First-principles data

r²SCAN predicts that La$_4$PdIn$_{12}$ (Im-3m, no. 229) has a nearest neighbours (Pd–In) of 2.73 Å, a nearest neighbours (In–In) of 3.16 Å and a nearest neighbours (La–In) of 3.39 Å.
r²SCAN predicts that Ba$_2$Pd$_4$InSn$_3$ (P-4m2, no. 115) has a nearest neighbours (Pd–Sn) of 2.70 Å, a nearest neighbours (Pd–In) of 2.76 Å and a nearest neighbours (Ba–Pd) of 3.56 Å.